formula; space group; method; remark; result
orthorhombic Ba2CdBi2; Cmc21; r2SCAN+rVV10; -; "Pugh's ratio B/G 1.85; P-wave velocity V_P 2.75 km/s; sound velocity v_T (shear mode) 1.54 km/s; Debye velocity 1.72 km/s; θ_Debye 150 K; minimum phonon thermal conductivity 0.28 W/(m·K)"
tetragonal CoRuSn4; I422; r2SCAN meta-GGA; metallic, and in good metals electrons carry most of the heat; "Pugh's ratio B/G 1.73; P-wave velocity V_P 4.66 km/s; sound velocity v_T (shear mode) 2.67 km/s; Debye velocity 2.96 km/s; θ_Debye 330 K; minimum phonon thermal conductivity 0.78 W/(m·K)"
C36H38; P-1; r2SCAN+rVV10; -; "electron occupation of the 2p subshell per carbon atom 3.1; occupied C 2p band centre relative to the VBM -5.04 eV; electron occupation of the 1s subshell per hydrogen atom 0.7; occupied H 1s band centre relative to the VBM -5.27 eV"
BiVO(PO4); P-1; r2SCAN+U; -; "principal EFG component V_zz at the Bi site -79.0 ×10²¹ V/m²; bismuth electric field gradient (EFG) asymmetry parameter 0.40; magnitude of the Bi quadrupole coupling constant 806 MHz; highest nuclear quadrupole resonance frequency of bismuth 133 MHz; principal EFG component V_zz at the V site 1.96 ×10²¹ V/m²; vanadium electric field gradient (EFG) asymmetry parameter 0.42"
silica (001) [P41212]/t-HfO2 (001); -; r2SCAN+rVV10 with HSE06 band edges; -; "valence band discontinuity ΔE_v (positive if higher in SiO2) -0.646 eV; conduction band discontinuity ΔE_c (positive if higher in SiO2) 0.605 eV"
(0 1 0) monoclinic Ca2MgSc2HfO8 surface; P21/c; r2SCAN meta-GGA; -; VBM depth below vacuum 5.81 eV
Ca4NiGa3; Pmm2; r2SCAN meta-GGA; -; "average QTAIM atomic volume of Ca 16.2 Å^3; average QTAIM atomic volume of Ni 31.2 Å^3; average QTAIM atomic volume of Ga 35.0 Å^3"
trigonal SrIrSbO6; P-31c; r2SCAN meta-GGA; -; "Pugh's ratio B/G 2.33; P-wave velocity V_P 5.00 km/s; sound velocity v_T (shear mode) 2.61 km/s; Debye velocity 2.92 km/s; θ_Debye 358 K; minimum phonon thermal conductivity 0.96 W/(m·K)"